We ran r2SCAN+D3(BJ) on C₂₆H₈I₂F₁₄N₂O₄ (P1̄) and found that its volume of the conventional unit cell (Z = 1) is 657.0 Å³.
We ran r2SCAN meta-GGA on Ti₂Co₃Ag₂ (R3m) and found that its unit cell volume (hexagonal axes) is 304.0 Å³, its number of atoms in the cell is 21 and its volume per atom is 14.48 Å³.
When VRuCo2 (P4/mmm) is calculated with r2SCAN meta-GGA, the cell volume V (4 atoms) is 46.08 Å³.
When Mg₃Cd₃Se₅Te (P3m1) is calculated with r2SCAN meta-GGA, the unit-cell volume is 342.9 Å³ and the number of formula units Z is 1.